First-principles data

Crystal, Symmetry, Theory, Cell volume [Å³], Number of formula units Z
monoclinic Ag2CsLiPo2, No. 12, r2SCAN+rVV10, 743.3, 4
tetragonal Ca4CdS4Zn, No. 139, r2SCAN+rVV10, 472.8, 2